{"compound": "hexagonal PbCuPr", "space_group": "P6₃/mmc", "method": "DFT-r2SCAN", "unit cell volume [Å³]": 149.4, "number of formula units Z": 2}
{"compound": "tetragonal NdSbTe", "space_group": "P4/nmm", "method": "DFT-PBEsol", "unit cell volume [Å³]": 172.9, "number of atoms in the cell": 6, "volume per atom [Å³]": 28.81}
{"compound": "cubic PtMgLiSb", "space_group": "F4̄3m", "method": "r2SCAN+SOC", "volume of the unit cell [Å³]": 271.5, "number of formula units Z": 4, "volume per atom [Å³]": 16.97}
{"compound": "tetragonal Mg₂SrSi₂", "space_group": "I4/mmm", "method": "DFT-r2SCAN", "volume of the unit cell (Z = 2) [Å³]": 225.5}
{"compound": "ZrAl2Ge", "space_group": "I4/mmm", "method": "DFT-r2SCAN", "cell volume V [Å³]": 138.3, "number of atoms in the cell": 8}
{"compound": "cubic tantalum(IV) sulfide (TaS₂)", "space_group": "Pa3̄", "method": "SevenNet-0 (machine-learned potential)", "volume of the conventional unit cell (Z = 4) [Å³]": 226.2, "volume per atom [Å³]": 18.85}
{"compound": "Cs2BaCl2Br2", "space_group": "I4/mmm", "method": "SevenNet-0 (machine-learned potential)", "unit cell volume (Z = 2) [Å³]": 666.1}
{"compound": "montroseite vanadium(III) oxyhydroxide", "method": "DFT-r2SCAN", "cell volume V [Å³]": 139.5, "number of formula units Z": 4, "volume per atom [Å³]": 8.720}
{"compound": "KSbF6", "space_group": "Fm-3m", "method": "DFT-PBE", "unit cell volume [Å³]": 781.1, "number of atoms in the cell": 32}
{"compound": "Mg2Zr2Zn", "space_group": "I4/mmm", "method": "DFT-r2SCAN", "conventional cell volume [Å³]": 205.9, "number of atoms in the cell": 10}
{"compound": "orthorhombic Mg₄HgSe₄Te", "space_group": "Imm2", "method": "DFT-r2SCAN", "unit-cell volume [Å³]": 566.1, "number of atoms in the cell": 20, "volume per atom [Å³]": 28.31}
{"compound": "tetragonal Rh₃Fe₁₃", "space_group": "P4/mmm", "method": "DFT-r2SCAN", "cell volume [Å³]": 197.9, "number of formula units Z": 1}
{"compound": "trigonal CdCoKH₆", "space_group": "P312", "method": "DFT-r2SCAN", "volume of the unit cell [Å³]": 107.6, "number of atoms in the cell": 9, "volume per atom [Å³]": 11.96}
{"compound": "monoclinic Al₂Li₂SeS₃", "space_group": "C2", "method": "DFT-HSE06", "volume of the unit cell [Å³]": 329.3, "number of atoms in the cell": 16}
{"compound": "bixbyite-type thulium sesquisulfide", "method": "r2SCAN+rVV10", "unit cell volume [Å³]": 1924, "number of atoms in the cell": 80, "volume per atom [Å³]": 24.05}
{"compound": "orthorhombic MgNa₂Cl₂Br₂", "space_group": "Cmmm", "method": "DFT-HSE06", "volume of the unit cell [Å³]": 366.8, "number of atoms in the cell": 14}
{"compound": "tetragonal PtSmSi₃", "space_group": "I4mm", "method": "PET-OMat-S (machine-learned potential)", "cell volume V [Å³]": 178.3, "number of formula units Z": 2}
{"compound": "tetragonal CuTlF₄", "space_group": "I4/mcm", "method": "DFT-r2SCAN", "conventional cell volume (24 atoms) [Å³]": 344.4, "volume per atom [Å³]": 14.35}
{"compound": "monoclinic Rb₄SbAsSn₂H₂", "space_group": "Pm", "method": "DFT-PBEsol", "volume of the unit cell [Å³]": 324.5, "number of atoms in the cell": 10, "volume per atom [Å³]": 32.45}
{"compound": "hexagonal FeMo₄Nd₉", "space_group": "P6₃/mmc", "method": "DFT-PBE", "unit cell volume (Z = 2) [Å³]": 734.2}
{"compound": "wurtzite MgS", "space_group": "P63mc", "method": "DFT-PBEsol", "unit-cell volume [Å³]": 90.20, "number of atoms in the cell": 4}
{"compound": "monoclinic Mo₃TeSSe₄", "space_group": "Cm", "method": "GFN1-xTB (tight binding)", "remark": "doubtful: it relaxed to a cell whose proportions differ from the given one's by over 8%", "cell volume [Å³]": 354.7, "number of atoms in the cell": 18}
{"compound": "trigonal GaScCu₂O₄", "space_group": "P3̄m1", "method": "DFT-PBE", "conventional cell volume [Å³]": 97.72, "number of atoms in the cell": 8}
{"compound": "tetragonal Pd₉WMg₂", "space_group": "P4/mmm", "method": "DFT-PBEsol", "unit cell volume [Å³]": 177.7, "number of formula units Z": 1}